monoclinic Be2Ge2P3Bi (C2); DFT-HSE06; volume of the unit cell (16 atoms): 312.7 Å³
Li4ZnCdCl8 (F-43m); SevenNet-l3i5 (machine-learned potential); conventional cell volume: 1207 Å³; number of formula units Z: 4
hexagonal SnAl3IrMn3 (P-6m2); DFT-PBE; volume of the conventional unit cell (8 atoms): 114.4 Å³
tetragonal Pt3Rh5 (I-4m2); DFT-PBEsol; unit-cell volume: 224.8 Å³; number of formula units Z: 2
YGa6 (Pm-3m); DFT-r2SCAN; cell volume V (Z = 1): 199.3 Å³
monoclinic In2AlGaSb4 (Cm); DFT-r2SCAN; conventional cell volume: 512.5 Å³; number of formula units Z: 2
tetragonal Fe2CaSr4O6S2 (P-4m2); DFT-r2SCAN; unit-cell volume (Z = 1): 254.2 Å³
tetragonal GaAl2PSb2 (I-4m2); PET-MAD-S 1.6 (machine-learned potential); volume of the unit cell: 312.3 Å³; number of atoms in the cell: 12
scheelite-type potassium perruthenate; DFT-HSE06; volume of the unit cell: 424.3 Å³; number of formula units Z: 4
cubic Y2CaO4 (Fd-3m); DFT-r2SCAN; unit cell volume: 884.8 Å³; number of atoms in the cell: 56; volume per atom: 15.80 Å³
FeAuF6 (R-3); DFT-PBEsol; unit-cell volume (hexagonal axes, Z = 3): 353.3 Å³; volume per atom: 14.72 Å³
monoclinic PdErLaTe3 (P2_1/m); r²SCAN+rVV10; conventional cell volume (Z = 2): 343.7 Å³